| crystal | method | remark | result |
|---|---|---|---|
| VN(100) (Fm$\bar{3}$m)/Mg$_2$Si(110) (Fm$\bar{3}$m) junction | r2SCAN+rVV10 | this method failed a lab check: work of separation | interface separation energy 1.11 J m⁻² |
| NbAu$_2$(11$\bar{2}$0) (P6/mmm)/WC(10$\bar{1}$0) (P$\bar{6}$m2) junction | r2SCAN+rVV10 | - | interface separation energy 4.05 J m⁻²; shortest interfacial contact distance 1.99 Å; Φ(NbAu$_2$) − Φ(WC) -0.356 eV |
| AlN(10$\bar{1}$0) (P6$_3$mc)/SrS(100) (Fm$\bar{3}$m) junction | r2SCAN+rVV10 | - | interface separation energy 0.817 J m⁻²; shortest interfacial contact distance 2.43 Å; interface dipole 1.23 eV |
| I41/amd Sn(110) on P4/nmm LaOBr(001) | r2SCAN+rVV10 | this method failed a lab check: work of separation | interface separation energy 0.33 J m⁻² |
| GaF$_3$(10$\bar{1}$4) (R$\bar{3}$c)/CuI(110) (F$\bar{4}$3m) junction | r2SCAN+rVV10 | - | interface separation energy 0.389 J m⁻²; shortest interfacial contact distance 2.17 Å; interface dipole 1.70 eV |
| Ag(111) on W2C(111) (ζ-Fe2N structure) | r2SCAN+rVV10 | - | work of interfacial separation per unit area 2.44 J m⁻²; work of adhesion W$_{ad}$ (at most 2γ_metal) 2.44 J m⁻²; wetting angle θ 15 °; film–substrate separation 1.74 Å |
| P21/m TiS3(001) on I-42d CuGaTe2(110) | r2SCAN+rVV10 | - | interface separation energy 0.210 J m⁻²; shortest interfacial contact distance 2.32 Å; interface dipole 0.188 eV |
| Ti(10$\bar{1}$0) (P6$_3$/mmc)/NaBr(100) (Fm$\bar{3}$m) junction | r2SCAN+rVV10 | this method failed a lab check: work of separation | interface separation energy 0.556 J m⁻² |
| MoSe$_2$(0001) (P6$_3$/mmc)/CaMg$_2$Sb$_2$(10$\bar{1}$1) (P$\bar{3}$m1) junction | r2SCAN+rVV10 | - | interface separation energy 0.35 J m⁻²; shortest interfacial contact distance 2.81 Å; interface dipole 0.28 eV |
| Ca(100) (Fm$\bar{3}$m)/NiAl(110) (Pm$\bar{3}$m) junction | r2SCAN+rVV10 | - | interface separation energy 1.82 J m⁻²; shortest interfacial contact distance 2.68 Å; Φ(Ca) − Φ(NiAl) -2.01 eV |
| Ag(111) coating on corundum-structured Ga$_2$O$_3$(0001) | r2SCAN+rVV10 | this method failed a lab check: a work of adhesion's change between two substrates | work of interfacial separation per unit area 1.02 J m⁻²; work of adhesion W$_{ad}$ (at most 2γ_metal) 1.02 J m⁻²; wetting angle θ 100 ° |
| LuPd(110) (Pm$\bar{3}$m)/ScPt$_3$(110) (Pm$\bar{3}$m) junction | r2SCAN+rVV10 | - | interface separation energy 4.35 J m⁻²; shortest interfacial contact distance 2.63 Å; Φ(LuPd) − Φ(ScPt$_3$) -1.37 eV |
| PtTe(0001) (R$\bar{3}$m)/Ge(111) (Fd$\bar{3}$m) junction, coincidence cell 2 | r2SCAN+rVV10 | this method failed a lab check: work of separation | interface separation energy 0.991 J m⁻² |
| Al(110) (Fm$\bar{3}$m)/Cs$_2$PtC$_2$(10$\bar{1}$0) (P$\bar{3}$m1) junction | r2SCAN+rVV10 | this method failed a lab check: work of separation | interface separation energy 0.323 J m⁻² |
| ZnSe(110) (F$\bar{4}$3m)/ZnAl$_2$O$_4$(110) (Fd$\bar{3}$m) junction | r2SCAN+rVV10 | - | interface separation energy 1.02 J m⁻²; shortest interfacial contact distance 1.96 Å; interface dipole 0.261 eV |
| PtCoO$_2$(01$\bar{1}$2) (R$\bar{3}$m)/Hf(0001) (P6$_3$/mmc) junction | r2SCAN+rVV10 | - | interface separation energy 4.68 J m⁻²; shortest interfacial contact distance 2.16 Å; Φ(PtCoO$_2$) − Φ(Hf) 0.40 eV |
| TaB$_2$(10$\bar{1}$2) (P6/mmm)/Ti$_3$B$_4$(001) (Immm) junction | r2SCAN+rVV10 | - | interface separation energy 4.77 J m⁻²; shortest interfacial contact distance 2.41 Å; Φ(TaB$_2$) − Φ(Ti$_3$B$_4$) 0.39 eV |
| I-42d CdGeAs2(100) on P63mc ZnO(10-10) | r2SCAN+rVV10 | - | interface separation energy 1.08 J m⁻²; shortest interfacial contact distance 1.77 Å; interface dipole -0.450 eV |
| InGa$_3$N$_4$(010) (Cm) [wurtzite (11-20)]/MgBe$_2$N$_2$(0001) (P$\bar{3}$m1) junction | r2SCAN+rVV10 | - | interface separation energy 1.67 J m⁻²; shortest interfacial contact distance 1.65 Å; interface dipole 0.88 eV |
| NdN(100) (Fm$\bar{3}$m)/Sr$_3$BiN(100) (Pm$\bar{3}$m) junction | r2SCAN+rVV10 | - | interface separation energy 1.02 J m⁻²; shortest interfacial contact distance 2.36 Å |
| Pnma P2O5(100) on F-43m InP(110) | r2SCAN+rVV10 | - | interface separation energy 0.186 J m⁻²; shortest interfacial contact distance 2.49 Å; interface dipole -0.186 eV |
| Cmmm BiTi8O7(010) on Pnnm RuP2(010) | r2SCAN+rVV10 | this method failed a lab check: work of separation | interface separation energy 1.80 J m⁻² |
| Si$_3$Ge(210) (P$\bar{4}$m2) [diamond structure (310)]/Ba$_3$TiS$_5$(001) (I4/mcm) junction | r2SCAN+rVV10 | - | interface separation energy 0.96 J m⁻²; shortest interfacial contact distance 2.06 Å; interface dipole 1.31 eV |
| Ba$_2$NF(10$\bar{1}$4) (R$\bar{3}$m)/Ag$_2$SO$_4$(011) (Fddd) junction | r2SCAN+rVV10 | - | interface separation energy 1.46 J m⁻²; shortest interfacial contact distance 2.05 Å; interface dipole -3.34 eV |
| BaCu$_2$O$_2$(100) (I4$_1$/amd)/MnF$_2$(101) (P4$_2$/mnm) junction | r2SCAN+rVV10 | - | interface separation energy 1.08 J m⁻²; shortest interfacial contact distance 2.09 Å; interface dipole -1.38 eV |
| YP(100) (Fm$\bar{3}$m)/In$_4$Se$_3$(010) (Pnnm) junction | r2SCAN+rVV10 | this method failed a lab check: work of separation | interface separation energy 0.470 J m⁻² |
| KMgF$_3$(100) (Pm$\bar{3}$m)/NdSF(001) (P4/nmm) junction | r2SCAN+rVV10 | - | interface separation energy 0.606 J m⁻²; shortest interfacial contact distance 2.70 Å; interface dipole 0.586 eV |
| La$_2$O$_3$(01$\bar{1}$1) (P$\bar{3}$m1)/WO$_3$(001) (P4/nmm) junction | r2SCAN+rVV10 | - | interface separation energy 0.38 J m⁻²; shortest interfacial contact distance 2.47 Å; interface dipole -1.51 eV |
| BiGaO$_3$(001) (Pcca)/Si$_3$Ge(112) (P$\bar{4}$m2) [diamond structure (110)] junction | r2SCAN+rVV10 | - | interface separation energy 1.62 J m⁻²; shortest interfacial contact distance 1.69 Å; interface dipole -0.360 eV |
| CuCl(100) (F$\bar{4}$3m)/HoN(100) (Fm$\bar{3}$m) junction | r2SCAN+rVV10 | - | interface separation energy 1.19 J m⁻²; shortest interfacial contact distance 1.90 Å; interface dipole 1.64 eV |
| TiO$_2$(110) (P4$_2$/mnm)/Li$_2$Se(110) (Fm$\bar{3}$m) junction | r2SCAN+rVV10 | - | interface separation energy 0.431 J m⁻²; shortest interfacial contact distance 1.98 Å; interface dipole -0.141 eV |
| CdP$_2$(100) (Pna2$_1$)/MoS$_2$(0001) (P6$_3$/mmc) junction | r2SCAN+rVV10 | - | interface separation energy 0.364 J m⁻²; shortest interfacial contact distance 2.86 Å; interface dipole -0.0735 eV |